WSCl4 [No. 2] by r²SCAN+rVV10 => cell volume V 305.9 Å³, number of formula units Z 2
Ni9Li36Ge2O31 [No. 5] by r²SCAN+U => volume of the conventional unit cell (156 atoms) 1407 Å³